{"formula": "Al2GaSc2N5", "sg": "F222, #22", "xc": "HSE06", "conventional cell volume [Å³]": 484.8, "number of atoms in the cell": 40}
{"formula": "Ti3NbAl2", "sg": "P-3m1", "xc": "r2SCAN", "conventional cell volume [Å³]": 99.36, "number of formula units Z": 1}
{"formula": "GaAlPt2Ge2", "sg": "P-4m2, #115", "xc": "r2SCAN+SOC", "conventional cell volume (6 atoms) [Å³]": 104.6}
{"formula": "moly disilicide (MoSi2)", "sg": "Cmcm, #63", "xc": "HSE06", "conventional cell volume (12 atoms) [Å³]": 161.2}
{"formula": "CdTbCsTe3", "sg": "Cmcm, #63", "xc": "r2SCAN+rVV10", "conventional cell volume [Å³]": 887.3, "number of formula units Z": 4}
{"formula": "N2S3O2", "sg": "C2/c, #15", "xc": "r2SCAN+D3(BJ)", "conventional cell volume [Å³]": 463.7, "number of atoms in the cell": 28, "volume per atom [Å³]": 16.56}
{"formula": "Ag5Pt", "sg": "P-62m, #189", "xc": "r2SCAN", "conventional cell volume [Å³]": 101.3, "number of atoms in the cell": 6}
{"formula": "NiPt", "sg": "R-3m", "xc": "AM05", "conventional cell volume (hexagonal axes) [Å³]": 77.50, "number of atoms in the cell": 6}
{"formula": "NbMo2WSe8", "sg": "Pmm2", "xc": "rVV10", "conventional cell volume [Å³]": 260.0, "number of formula units Z": 1}
{"formula": "Ag9Zr3O16", "sg": "P-4", "xc": "r2SCAN", "conventional cell volume (28 atoms) [Å³]": 335.7}
{"formula": "HfRhGe", "sg": "P-62m", "xc": "LDA", "conventional cell volume (Z = 3) [Å³]": 141.8, "volume per atom [Å³]": 15.75}
{"formula": "Ca2Al3", "sg": "Fdd2", "xc": "HSE06", "conventional cell volume [Å³]": 985.7, "number of atoms in the cell": 40, "volume per atom [Å³]": 24.64}
{"formula": "SnTiS2Se2", "sg": "P2/m, #10", "xc": "PBE+D3(BJ)", "conventional cell volume [Å³]": 131.6, "number of atoms in the cell": 6}
{"formula": "LaYCo2Si2", "sg": "P4mm", "xc": "r2SCAN", "conventional cell volume [Å³]": 113.3, "number of atoms in the cell": 6, "volume per atom [Å³]": 18.89}
{"formula": "Pt5PdB4", "sg": "C2, #5", "xc": "PET-OMAD-S (machine-learned potential)", "conventional cell volume [Å³]": 240.9, "number of atoms in the cell": 20}
{"formula": "TlRh6NdB2", "sg": "Fm-3m, #225", "xc": "PBEsol", "conventional cell volume (40 atoms) [Å³]": 576.4}